First-principles data

According to r²SCAN, YAl2Si2 in P-3m1 has a net moment of 0.00 μB/formula unit.